{"compound": "defect chalcopyrite zinc gallium telluride", "space_group": "I-4", "system": "tellurium-on-gallium antisite defect, 2c position, (x, y, z) = (0, 0.5, 0.25)", "method": "r²SCAN+rVV10 with HSE06 band edges", "zero phonon line (hole capture at charge -1) [eV]": 1.03, "relaxation energy (hole capture at charge -1) [eV]": 0.19, "mean phonon energy (hole capture at charge -1) [meV]": 15, "lower bound on the Huang Rhys factor (hole capture at charge -1)": 12.7, "classical barrier to nonradiative capture (hole capture at charge -1) [eV]": 0.91, "emission peak if radiative (hole capture at charge -1) [eV]": 0.84}
{"compound": "B9MgN", "space_group": "R-3m", "system": "vacancy on the magnesium sublattice", "method": "r²SCAN with HSE06 band edges", "remark": "further charges may be stable", "zero phonon line (electron capture at charge -1) [eV]": 1.31, "relaxation energy (electron capture at charge -1) [eV]": 0.17, "mean phonon energy (electron capture at charge -1) [meV]": 102, "lower bound on the Huang Rhys factor (electron capture at charge -1)": 1.7, "classical barrier to nonradiative capture (electron capture at charge -1) [eV]": 1.88, "emission peak if radiative (electron capture at charge -1) [eV]": 1.13}
{"compound": "GeMgO6Te", "space_group": "P-31c", "system": "aluminum replacing germanium", "method": "r²SCAN with HSE06 band edges", "remark": "further charges may be stable", "zero phonon line (electron capture at charge 0) [eV]": 3.05, "relaxation energy (electron capture at charge 0) [eV]": 1.28, "mean phonon energy (electron capture at charge 0) [meV]": 65, "lower bound on the Huang Rhys factor (electron capture at charge 0)": 19.6, "classical barrier to nonradiative capture (electron capture at charge 0) [eV]": 0.61, "emission peak if radiative (electron capture at charge 0) [eV]": 1.77}
{"compound": "CaInF5", "space_group": "C2/c", "system": "Sn on In's site", "method": "r²SCAN with HSE06 band edges", "zero phonon line (hole capture at charge -1) [eV]": 5.33, "relaxation energy (hole capture at charge -1) [eV]": 2.17, "mean phonon energy (hole capture at charge -1) [meV]": 44, "emission peak if radiative (hole capture at charge -1) [eV]": 3.16, "emission width at 300 K (hole capture at charge -1) [eV]": 0.87}
{"compound": "NaErS2 (sodium erbium sulfide)", "space_group": "R-3m", "system": "nitrogen replacing sulfur", "method": "r²SCAN with HSE06 band edges", "zero phonon line (electron capture at charge 0) [eV]": 2.39, "relaxation energy (electron capture at charge 0) [eV]": 0.66, "mean phonon energy (electron capture at charge 0) [meV]": 27, "lower bound on the Huang Rhys factor (electron capture at charge 0)": 25.0, "classical barrier to nonradiative capture (electron capture at charge 0) [eV]": 1.13, "emission peak if radiative (electron capture at charge 0) [eV]": 1.73}
{"compound": "magnesium phosphide", "space_group": "Ia-3", "system": "oxygen replacing phosphorus, crystallographic site 24d, x/a = 0.27, y/b = 0, z/c = 0.25", "method": "r²SCAN with HSE06 band edges", "zero phonon line (hole capture at charge 0) [eV]": 1.99, "relaxation energy (hole capture at charge 0) [eV]": 0.65, "mean phonon energy (hole capture at charge 0) [meV]": 35, "lower bound on the Huang Rhys factor (hole capture at charge 0)": 18.5, "classical barrier to nonradiative capture (hole capture at charge 0) [eV]": 0.69, "emission peak if radiative (hole capture at charge 0) [eV]": 1.34}
{"compound": "wurtzite GaN", "space_group": "P63mc", "system": "Sr on Ga's site", "method": "DD-RSH-CAM", "zero phonon line (electron capture at charge 0) [eV]": 2.15, "relaxation energy (electron capture at charge 0) [eV]": 0.71, "mean phonon energy (electron capture at charge 0) [meV]": 53, "lower bound on the Huang Rhys factor (electron capture at charge 0)": 13.2, "classical barrier to nonradiative capture (electron capture at charge 0) [eV]": 0.74, "emission peak if radiative (electron capture at charge 0) [eV]": 1.44}
{"compound": "Rb3Tl2I5", "space_group": "C2/m", "system": "Sr on Rb's site, site 4i at 0.2 0 0.8", "method": "r²SCAN+rVV10 with HSE06 band edges", "remark": "further charges may be stable", "zero phonon line (hole capture at charge 0) [eV]": 3.10, "relaxation energy (hole capture at charge 0) [eV]": 0.96, "mean phonon energy (hole capture at charge 0) [meV]": 6, "lower bound on the Huang Rhys factor (hole capture at charge 0)": 157.3, "classical barrier to nonradiative capture (hole capture at charge 0) [eV]": 1.20, "emission peak if radiative (hole capture at charge 0) [eV]": 2.15}
{"compound": "AsBiCa2O6", "space_group": "Cmc21", "system": "silicon replacing arsenic", "method": "r²SCAN with HSE06 band edges", "remark": "further charges may be stable", "zero phonon line (electron capture at charge 0) [eV]": 3.54, "relaxation energy (electron capture at charge 0) [eV]": 1.23, "mean phonon energy (electron capture at charge 0) [meV]": 59, "lower bound on the Huang Rhys factor (electron capture at charge 0)": 20.9, "classical barrier to nonradiative capture (electron capture at charge 0) [eV]": 1.09, "emission peak if radiative (electron capture at charge 0) [eV]": 2.31}
{"compound": "Ga4SnO7 (gallium tin oxide)", "space_group": "Pmn21", "system": "gallium self-interstitial", "method": "r²SCAN with HSE06 band edges", "remark": "further charges may be stable", "zero phonon line (electron capture at charge +3) [eV]": 2.49, "relaxation energy (electron capture at charge +3) [eV]": 0.92, "mean phonon energy (electron capture at charge +3) [meV]": 52, "lower bound on the Huang Rhys factor (electron capture at charge +3)": 17.5, "emission peak if radiative (electron capture at charge +3) [eV]": 1.57}
{"compound": "Li2Mg2NO9P3", "space_group": "P213", "system": "carbon replacing oxygen, Wyckoff site 12b, x = -0.01, y = 0.63, z = 0.1", "method": "r²SCAN with HSE06 band edges", "zero phonon line (hole capture at charge -1) [eV]": 4.35, "relaxation energy (hole capture at charge -1) [eV]": 1.59, "mean phonon energy (hole capture at charge -1) [meV]": 72, "lower bound on the Huang Rhys factor (hole capture at charge -1)": 22.0, "classical barrier to nonradiative capture (hole capture at charge -1) [eV]": 1.21, "emission peak if radiative (hole capture at charge -1) [eV]": 2.77}
{"compound": "P2S6Zn", "space_group": "C2/c", "system": "chlorine replacing sulfur, 8f site, fractional coordinates 0.11, 0.09, 0.59", "method": "r²SCAN with HSE06 band edges", "zero phonon line (electron capture at charge 0) [eV]": 1.71, "relaxation energy (electron capture at charge 0) [eV]": 0.88, "mean phonon energy (electron capture at charge 0) [meV]": 34, "lower bound on the Huang Rhys factor (electron capture at charge 0)": 25.8, "classical barrier to nonradiative capture (electron capture at charge 0) [eV]": 0.20, "emission peak if radiative (electron capture at charge 0) [eV]": 0.83}
{"compound": "CN4Si2", "space_group": "Aea2", "system": "boron replacing silicon", "method": "HSE06", "remark": "further charges may be stable", "zero phonon line (electron capture at charge 0) [eV]": 4.72}
{"compound": "Rb2SrThS4 (rubidium strontium thorium sulfide)", "space_group": "P2/m", "system": "strontium-on-thorium antisite defect", "method": "r²SCAN+rVV10 with HSE06 band edges", "remark": "further charges may be stable", "zero phonon line (electron capture at charge -1) [eV]": 1.94}
{"compound": "tetragonal magnesium orthotitanate", "system": "nitrogen replacing oxygen, crystallographic site 8d, x/a = 0.26, y/b = 0.48, z/c = 0.98", "method": "r²SCAN with HSE06 band edges", "remark": "further charges may be stable", "zero phonon line (electron capture at charge 0) [eV]": 3.17, "relaxation energy (electron capture at charge 0) [eV]": 1.41, "mean phonon energy (electron capture at charge 0) [meV]": 68, "lower bound on the Huang Rhys factor (electron capture at charge 0)": 20.9, "emission peak if radiative (electron capture at charge 0) [eV]": 1.75}
{"compound": "barium copper sulfur fluoride", "space_group": "P4/nmm", "system": "vacancy on the sulfur sublattice", "method": "r²SCAN with HSE06 band edges", "remark": "further charges may be stable", "zero phonon line (electron capture at charge +2) [eV]": 1.67, "relaxation energy (electron capture at charge +2) [eV]": 0.56, "mean phonon energy (electron capture at charge +2) [meV]": 20, "lower bound on the Huang Rhys factor (electron capture at charge +2)": 27.9, "classical barrier to nonradiative capture (electron capture at charge +2) [eV]": 0.56, "emission peak if radiative (electron capture at charge +2) [eV]": 1.12}
{"compound": "Ba3O18P4V2", "space_group": "P-1", "system": "nitrogen replacing oxygen, on the 2i (0.05, 0.48, 0.13) site", "method": "r²SCAN with HSE06 band edges", "zero phonon line (hole capture at charge -1) [eV]": 2.07, "relaxation energy (hole capture at charge -1) [eV]": 1.00, "mean phonon energy (hole capture at charge -1) [meV]": 71, "lower bound on the Huang Rhys factor (hole capture at charge -1)": 14.0, "classical barrier to nonradiative capture (hole capture at charge -1) [eV]": 0.29, "emission peak if radiative (hole capture at charge -1) [eV]": 1.07}
{"compound": "Mo2O11P2", "space_group": "Pnma", "system": "niobium replacing molybdenum, 4c position, (x, y, z) = (0.25, 0.25, 0.48)", "method": "r²SCAN with HSE06 band edges", "zero phonon line (electron capture at charge 0) [eV]": 2.65, "relaxation energy (electron capture at charge 0) [eV]": 1.52, "mean phonon energy (electron capture at charge 0) [meV]": 75, "lower bound on the Huang Rhys factor (electron capture at charge 0)": 20.2, "classical barrier to nonradiative capture (electron capture at charge 0) [eV]": 0.21, "emission peak if radiative (electron capture at charge 0) [eV]": 1.12}
{"compound": "ZnInAlO4 (zinc indium aluminum oxide)", "space_group": "Cmcm", "system": "magnesium replacing indium", "method": "r²SCAN with HSE06 band edges", "remark": "further charges may be stable", "zero phonon line (electron capture at charge 0) [eV]": 2.15, "relaxation energy (electron capture at charge 0) [eV]": 1.14, "mean phonon energy (electron capture at charge 0) [meV]": 59, "lower bound on the Huang Rhys factor (electron capture at charge 0)": 19.3, "classical barrier to nonradiative capture (electron capture at charge 0) [eV]": 0.22, "emission peak if radiative (electron capture at charge 0) [eV]": 1.00}
{"compound": "Mg3HgTe4 (magnesium mercury telluride)", "space_group": "P-43m", "system": "tellurium self-interstitial", "method": "r²SCAN+rVV10 with HSE06 band edges", "zero phonon line (electron capture at charge +1) [eV]": 1.35, "relaxation energy (electron capture at charge +1) [eV]": 0.54, "emission peak if radiative (electron capture at charge +1) [eV]": 0.81, "emission width at 300 K (electron capture at charge +1) [eV]": 0.40}
{"compound": "SrMg2S3 (strontium magnesium sulfide)", "space_group": "P-3m1", "system": "nickel replacing magnesium", "method": "r²SCAN with HSE06 band edges", "zero phonon line (hole capture at charge -1) [eV]": 2.42, "relaxation energy (hole capture at charge -1) [eV]": 1.21, "mean phonon energy (hole capture at charge -1) [meV]": 17, "lower bound on the Huang Rhys factor (hole capture at charge -1)": 70.6, "classical barrier to nonradiative capture (hole capture at charge -1) [eV]": 0.30, "emission peak if radiative (hole capture at charge -1) [eV]": 1.20}
{"compound": "BiSiTe3", "space_group": "P-31m", "system": "vacancy on the silicon sublattice", "method": "r²SCAN+rVV10 with HSE06 band edges", "remark": "further charges may be stable", "zero phonon line (electron capture at charge +2) [eV]": 0.97, "relaxation energy (electron capture at charge +2) [eV]": 0.37, "mean phonon energy (electron capture at charge +2) [meV]": 11, "lower bound on the Huang Rhys factor (electron capture at charge +2)": 33.2, "classical barrier to nonradiative capture (electron capture at charge +2) [eV]": 0.24, "emission peak if radiative (electron capture at charge +2) [eV]": 0.60}
{"compound": "Ba2Mg3F10 (barium magnesium fluoride)", "space_group": "C2/m", "system": "magnesium self-interstitial", "method": "r²SCAN with HSE06 band edges", "remark": "further charges may be stable", "zero phonon line (hole capture at charge +1) [eV]": 8.33, "relaxation energy (hole capture at charge +1) [eV]": 2.02, "mean phonon energy (hole capture at charge +1) [meV]": 38, "lower bound on the Huang Rhys factor (hole capture at charge +1)": 52.7, "classical barrier to nonradiative capture (hole capture at charge +1) [eV]": 4.93, "emission peak if radiative (hole capture at charge +1) [eV]": 6.31}
{"compound": "RbCu2VS4 (rubidium copper vanadium sulfide)", "space_group": "Ama2", "system": "vanadium-on-copper antisite defect, Wyckoff site 4b, x = 0.25, y = 0.4, z = 0.25", "method": "r²SCAN with HSE06 band edges", "remark": "further charges may be stable", "zero phonon line (hole capture at charge -1) [eV]": 1.79, "relaxation energy (hole capture at charge -1) [eV]": 0.18, "emission peak if radiative (hole capture at charge -1) [eV]": 1.61, "emission width at 300 K (hole capture at charge -1) [eV]": 0.23}
{"compound": "N12OP6Zn4", "space_group": "I-43m", "system": "aluminum replacing zinc", "method": "r²SCAN with HSE06 band edges", "zero phonon line (hole capture at charge 0) [eV]": 3.70, "relaxation energy (hole capture at charge 0) [eV]": 0.71, "mean phonon energy (hole capture at charge 0) [meV]": 61, "emission peak if radiative (hole capture at charge 0) [eV]": 2.99}
{"compound": "wolframite-type GaTaO4", "space_group": "P2/c", "system": "interstitial O", "method": "r²SCAN with HSE06 band edges", "zero phonon line (hole capture at charge -2) [eV]": 2.70, "relaxation energy (hole capture at charge -2) [eV]": 1.23, "emission peak if radiative (hole capture at charge -2) [eV]": 1.48, "emission width at 300 K (hole capture at charge -2) [eV]": 0.64}
{"compound": "AgIn2AsS2", "space_group": "I-4m2", "system": "S vacancy", "method": "r²SCAN+rVV10 with HSE06 band edges", "remark": "further charges may be stable", "zero phonon line (hole capture at charge +1) [eV]": 0.40, "relaxation energy (hole capture at charge +1) [eV]": 0.63, "mean phonon energy (hole capture at charge +1) [meV]": 10, "lower bound on the Huang Rhys factor (hole capture at charge +1)": 61.7, "classical barrier to nonradiative capture (hole capture at charge +1) [eV]": 0.02}
{"compound": "H-lanthanum borate", "system": "chlorine replacing oxygen, Wyck. 2e, frac. coords [0.83, 0.25, 0.88]", "method": "r²SCAN with HSE06 band edges", "zero phonon line (hole capture at charge 0) [eV]": 4.39, "relaxation energy (hole capture at charge 0) [eV]": 2.28, "mean phonon energy (hole capture at charge 0) [meV]": 77, "lower bound on the Huang Rhys factor (hole capture at charge 0)": 29.6, "emission peak if radiative (hole capture at charge 0) [eV]": 2.11}
{"compound": "HgCdS2 (mercury cadmium sulfide)", "space_group": "Pna21", "system": "sulfur-on-cadmium antisite defect", "method": "r²SCAN+rVV10 with HSE06 band edges", "remark": "further charges may be stable", "zero phonon line (hole capture at charge 0) [eV]": 0.67, "relaxation energy (hole capture at charge 0) [eV]": 0.35, "mean phonon energy (hole capture at charge 0) [meV]": 21, "lower bound on the Huang Rhys factor (hole capture at charge 0)": 17.2, "classical barrier to nonradiative capture (hole capture at charge 0) [eV]": 0.07}
{"compound": "RbPt2S3 (rubidium platinum sulfide)", "space_group": "R-3m", "system": "phosphorus replacing sulfur", "method": "r²SCAN with HSE06 band edges", "zero phonon line (hole capture at charge -1) [eV]": 1.32, "relaxation energy (hole capture at charge -1) [eV]": 0.35, "mean phonon energy (hole capture at charge -1) [meV]": 31, "lower bound on the Huang Rhys factor (hole capture at charge -1)": 11.6, "classical barrier to nonradiative capture (hole capture at charge -1) [eV]": 0.66, "emission peak if radiative (hole capture at charge -1) [eV]": 0.97}
{"compound": "Er2Ge2O7", "space_group": "P41212", "system": "F on O's site, site 8b at 0.03 0.08 0.87", "method": "r²SCAN with HSE06 band edges", "zero phonon line (hole capture at charge -1) [eV]": 3.75, "relaxation energy (hole capture at charge -1) [eV]": 1.43, "mean phonon energy (hole capture at charge -1) [meV]": 54, "classical barrier to nonradiative capture (hole capture at charge -1) [eV]": 0.93, "emission peak if radiative (hole capture at charge -1) [eV]": 2.31, "emission width at 300 K (hole capture at charge -1) [eV]": 0.74}
{"compound": "AgBaFS", "space_group": "P4/nmm", "system": "fluorine-on-sulfur antisite defect", "method": "r²SCAN with HSE06 band edges", "remark": "further charges may be stable", "zero phonon line (hole capture at charge -1) [eV]": 1.36, "relaxation energy (hole capture at charge -1) [eV]": 0.63, "mean phonon energy (hole capture at charge -1) [meV]": 21, "lower bound on the Huang Rhys factor (hole capture at charge -1)": 29.7, "classical barrier to nonradiative capture (hole capture at charge -1) [eV]": 0.21, "emission peak if radiative (hole capture at charge -1) [eV]": 0.73}